crystal  space group  case  functional  share of the lattice thermal conductivity that is tunnelling between modes at 300 K by the Boltzmann equation in r2SCAN, with one element's mass changed [%]  share of the heat-carrying phonons' scattering that is by four-phonon collisions at 300 K by the Boltzmann equation in r2SCAN, with one element's mass changed [%]  free path beyond which half of the heat is carried at 300 K by the Boltzmann equation in r2SCAN, with one element's mass changed [nm]  lattice thermal conductivity along a at 300 K by the Boltzmann equation in r2SCAN, with one element's mass changed [W/(m K)]  lattice thermal conductivity along b at 300 K by the Boltzmann equation in r2SCAN, with one element's mass changed [W/(m K)]  lattice thermal conductivity along c at 300 K by the Boltzmann equation in r2SCAN, with one element's mass changed [W/(m K)]
Al2GeTe  #122  temperature: 300, mass of: Al, mass: 69.7  Boltzmann equation in r²SCAN, with Al's mass set to 69.7  1.06  9.6  118.5  13.67  13.67  13.21
Zn3TeS2  #9  temperature: 300, mass of: Te, mass: 32.1  Boltzmann equation in r²SCAN, with Te's mass set to 32.1  1.67  16.3  254.4  19.89  18.15  18.39
lithium beryllium silicate (Li2BeSiO4)  #7  temperature: 300, mass of: Be, mass: 40.0  Boltzmann equation in r²SCAN, with Be's mass set to 40  2.00  3.0  70.5  24.70  22.07  24.06
CaZrN2  #166  temperature: 300, mass of: Ca, mass: 87.6  Boltzmann equation in r²SCAN, with Ca's mass set to 87.6  1.90  10.1  24.6  14.22  14.22  11.57